Computed values

| compound | method | remark | result | measured |
|---|---|---|---|---|
| Cu₂O(111) (Pn3̄m)/MoTe₂(0001) (P6₃/mmc) heterointerface | r2SCAN+rVV10 with HSE06 band edges | - | valence-band offset (Cu₂O minus MoTe₂) 0.0587 eV; conduction-band offset (Cu₂O minus MoTe₂) 0.802 eV | - |
| P21/m Y2S3(10-1) on Pm-3m SrTiO3(100) | r2SCAN+rVV10 with HSE06 band edges | - | valence-band offset (Y₂S₃ minus SrTiO₃) 1.83 eV; conduction-band offset (Y₂S₃ minus SrTiO₃) 0.833 eV | - |
| ZnIn₂Te₄(100) (I4̄)/FeGa₃(001) (P4₂/mnm) heterointerface | r2SCAN+rVV10 with HSE06 band edges | - | valence-band offset (ZnIn₂Te₄ minus FeGa₃) -0.000794 eV; conduction-band offset (ZnIn₂Te₄ minus FeGa₃) 0.524 eV | - |
| Fm-3m NaCl(100) on I-42d CaGeN2(001) | r2SCAN+rVV10 with HSE06 band edges | - | valence-band offset (NaCl minus CaGeN₂) -2.75 eV; conduction-band offset (NaCl minus CaGeN₂) -0.0731 eV | - |
| Na₂S₅(110) (Pnma)/BiInO₃(100) (Pna2₁) heterointerface | r2SCAN+rVV10 with HSE06 band edges | - | valence-band offset (Na₂S₅ minus BiInO₃) 0.97 eV | - |
| Bi₂S₃(100) (Pnma)/Sb₂S₃(100) (Pnma) heterointerface | r2SCAN+rVV10 with HSE06 band edges | - | valence-band offset (Bi₂S₃ minus Sb₂S₃) -0.282 eV | - |
| C2/c Bi2Ti4O11(100) on R-3m SnSb2Te4(0001) | r2SCAN+rVV10 with HSE06 band edges | - | valence-band offset (Bi₂Ti₄O₁₁ minus SnSb₂Te₄) -2.18 eV; conduction-band offset (Bi₂Ti₄O₁₁ minus SnSb₂Te₄) 1.16 eV | - |
| BaSnF₆(112̄0) (R3̄)/CuGaS₂(101) (I4̄2d) heterointerface | r2SCAN+rVV10 with HSE06 band edges | - | valence-band offset (BaSnF₆ minus CuGaS₂) -5.25 eV; conduction-band offset (BaSnF₆ minus CuGaS₂) 0.320 eV | - |
| I-42d CuInS2(101) on I-42d ZnGeP2(101), fit 2 | r2SCAN+rVV10 with HSE06 band edges | this method missed its lab check | valence-band offset (CuInS₂ minus ZnGeP₂) -0.46 eV; conduction-band offset (CuInS₂ minus ZnGeP₂) -1.14 eV | - |
| Fm-3m Mg2Si(110) on I-42d CuInSe2(101) | r2SCAN+rVV10 with HSE06 band edges | - | valence-band offset (Mg₂Si minus CuInSe₂) 0.60 eV; conduction-band offset (Mg₂Si minus CuInSe₂) 0.40 eV | - |
| CaZnF₄(112) (I4₁/a)/TeO₂(110) (P4₁2₁2) heterointerface | r2SCAN+rVV10 with HSE06 band edges | - | valence-band offset (CaZnF₄ minus TeO₂) -2.77 eV; conduction-band offset (CaZnF₄ minus TeO₂) 0.93 eV | - |
| CdF₂(111) (Fm3̄m)/ZnO(0001)A (P6₃mc) heterointerface | r2SCAN+rVV10 with HSE06 band edges | - | valence-band offset (CdF₂ minus ZnO) -2.16 eV; conduction-band offset (CdF₂ minus ZnO) 0.539 eV | - |
| Fm-3m K2O(111) on I41/amd BaCu2O2(112), fit 2 | r2SCAN+rVV10 with HSE06 band edges | - | valence-band offset (K₂O minus BaCu₂O₂) 1.55 eV; conduction-band offset (K₂O minus BaCu₂O₂) 2.18 eV | - |
| ZnSnP₂(100) (I4̄2d)/GaAs(100) (F4̄3m) heterointerface, coincidence cell 2 | r2SCAN+rVV10 with dielectric-dependent hybrid r2SCAN band edges | not checked against measurements | valence-band offset (ZnSnP₂ minus GaAs) -0.28 eV; conduction-band offset (ZnSnP₂ minus GaAs) 0.15 eV | the interface of GaAs with ZnSnP2: valence band offset = 0.13 eV (in size, staggered gaps), conduction band offset = 0.03 eV (in size, staggered gaps) |
| I-42d MgSiAs2(101) on C2/m Ga2O3(100), fit 2 | r2SCAN+rVV10 with HSE06 band edges | - | valence-band offset (MgSiAs₂ minus Ga₂O₃) 3.46 eV; conduction-band offset (MgSiAs₂ minus Ga₂O₃) 1.05 eV | - |
| MoS₂(0001) (P6₃/mmc)/CaP(101̄0) (P6̄2m) heterointerface | r2SCAN+rVV10 with HSE06 band edges | - | valence-band offset (MoS₂ minus CaP) -0.746 eV; conduction-band offset (MoS₂ minus CaP) -0.326 eV | - |